Calculated properties

Compound, Space group, Case, Method, Highest power factor over relaxation time (300 K) [×10¹⁰ W/(m K² s)], Highest power factor over relaxation time (600 K) [×10¹⁰ W/(m K² s)], Highest power factor over relaxation time (900 K) [×10¹⁰ W/(m K² s)]
Na8SnSi6O18, R-3m, electrons, r²SCAN + spin-orbit coupling, 2.9, 7.9, 14